{"formula": "MoMn2Ga", "sg": "Fm-3m", "xc": "r2SCAN+rVV10", "remark": "doubtful", "magnetic moment [Bohr magnetons per atom]": 1.35}
{"formula": "trigonal Sc-Hf-W-Os compound Sc3Hf2WOs6", "sg": "P-3m1, #164", "xc": "r²SCAN", "magnetic moment [Bohr magnetons per atom]": 0.00}
{"formula": "monoclinic chromium niobium ruthenium selenide (CrNbRuSe6)", "sg": "Pc, #7", "xc": "r2SCAN+rVV10", "remark": "the magnetic order is undecided", "magnetic moment [Bohr magnetons per atom]": 0.00}
{"formula": "orthorhombic tungsten phosphide (WP2)", "sg": "Cmce, #64", "xc": "rev-vdW-DF2", "magnetic moment [Bohr magnetons per atom]": 0.00}
{"formula": "tetragonal Ni-Au-Cu compound Ni2AuCu", "sg": "P4mm, #99", "xc": "WC", "magnetic moment [Bohr magnetons per atom]": 0.24}
{"formula": "CuMnOSe", "sg": "P63mc", "xc": "r2SCAN+rVV10", "magnetic moment [Bohr magnetons per atom]": 0.00}
{"formula": "monoclinic Na2PuBr2Cl4", "sg": "C2/m, #12", "xc": "r2SCAN+rVV10", "magnetic moment [Bohr magnetons per atom]": 0.44}
{"formula": "orthorhombic cesium barium chromium fluoride (CsBaCrF6)", "sg": "Imma, #74", "xc": "r2SCAN+U", "magnetic moment [Bohr magnetons per atom]": 0.33}
{"formula": "monoclinic yttrium gallium selenide (YGa7Se20)", "sg": "Cm, #8", "xc": "rev-vdW-DF2", "magnetic moment [Bohr magnetons per atom]": 0.00}
{"formula": "ZnMnGa4S8", "sg": "P-4", "xc": "r²SCAN", "magnetic moment [Bohr magnetons per atom]": 0.00}
{"formula": "YbCdTiSbO7", "sg": "Imma", "xc": "r²SCAN", "magnetic moment [Bohr magnetons per atom]": 0.09}
{"formula": "triclinic Pt3Zr(SO4)4", "sg": "P1, #1", "xc": "r²SCAN", "magnetic moment [Bohr magnetons per atom]": 0.00}
{"formula": "Sr2RuAlO6", "sg": "Fm-3m", "case": "-1% biaxial strain in the (001) plane", "xc": "r²SCAN", "remark": "not the ground state", "magnetic moment [Bohr magnetons per atom]": 0.30}
{"formula": "trigonal yttrium magnesium silicide (YMg2Si2)", "sg": "P-3m1, #164", "xc": "r²SCAN", "magnetic moment [Bohr magnetons per atom]": 0.00}
{"formula": "tetragonal AgGaGeSe4", "sg": "I-4, #82", "xc": "r2SCAN+rVV10", "magnetic moment [Bohr magnetons per atom]": 0.00}
{"formula": "RbZn2NpCl8", "sg": "R-3", "xc": "r2SCAN+U", "magnetic moment [Bohr magnetons per atom]": 0.33}
{"formula": "tr3-CaSi2", "xc": "optB86b-vdW", "magnetic moment [Bohr magnetons per atom]": 0.00}
{"formula": "tetragonal cesium potassium copper fluoride (Cs2KCu2F7)", "sg": "I4/mmm, #139", "xc": "r²SCAN", "magnetic moment [Bohr magnetons per atom]": 0.00}
{"formula": "Ag3SbS3", "sg": "P212121", "xc": "r²SCAN", "magnetic moment [Bohr magnetons per atom]": 0.00}
{"formula": "triclinic Ca4TiSn3Si4O20", "sg": "P-1, #2", "xc": "r2SCAN+rVV10", "magnetic moment [Bohr magnetons per atom]": 0.00}
{"formula": "tetragonal Fe-Co-Ir compound Fe2Co5Ir", "sg": "I4/mmm, #139", "xc": "r²SCAN", "magnetic moment [Bohr magnetons per atom]": 2.02}
{"formula": "hexagonal zirconium manganese arsenide (Zr6MnAs2)", "sg": "P-62m, #189", "xc": "r²SCAN", "magnetic moment [Bohr magnetons per atom]": 0.00}
{"formula": "orthorhombic sodium strontium manganese oxide (NaSr5Mn6O18)", "sg": "Cmc2_1, #36", "xc": "r²SCAN", "remark": "the magnetic order is undecided", "magnetic moment [Bohr magnetons per atom]": 0.03}
{"formula": "tetragonal Mg-Ti-Ir compound Mg2TiIr2", "sg": "I4/mmm, #139", "xc": "r²SCAN", "magnetic moment [Bohr magnetons per atom]": 0.00}